{"compound": "Ir3InBa4O12", "space_group": "No. 12", "method": "DFT-r2SCAN", "logarithmic volume derivative of the magnetic moment": 1.37, "bulk modulus (K) [GPa]": 120}